{"compound": "Ga2AuCuHf2", "space_group": "P3m1", "method": "r²SCAN", "atomisation energy per atom [eV per atom]": 4.79, "electronic DOS g(EF) [per eV per atom]": 0.24, "bare Sommerfeld coefficient [mJ/(mol K²)]": 3.36, "calculated density [g/cm3]": 12.21, "DFT+SOC formation energy [eV per atom]": -0.524}
{"compound": "Mn2WTi", "space_group": "Fm-3m", "method": "r²SCAN", "atomisation energy per atom [eV per atom]": 4.86, "electronic DOS g(EF) [per eV per atom]": 0.25, "bare Sommerfeld coefficient [mJ/(mol K²)]": 2.32, "calculated density [g/cm3]": 10.89, "DFT+SOC formation energy [eV per atom]": -0.075}
{"compound": "UTlNaSe3", "space_group": "P21/m", "method": "r2SCAN+rVV10", "atomisation energy per atom [eV per atom]": 4.18, "electronic DOS g(EF) [per eV per atom]": 0.36, "bare Sommerfeld coefficient [mJ/(mol K²)]": 5.04, "calculated density [g/cm3]": 6.95, "DFT+SOC formation energy [eV per atom]": -1.235}
{"compound": "Ta2Mn3Fe", "space_group": "R-3m", "method": "r²SCAN", "atomisation energy per atom [eV per atom]": 5.11, "electronic DOS g(EF) [per eV per atom]": 0.89, "bare Sommerfeld coefficient [mJ/(mol K²)]": 12.66, "calculated density [g/cm3]": 11.86, "DFT+SOC formation energy [eV per atom]": -0.072}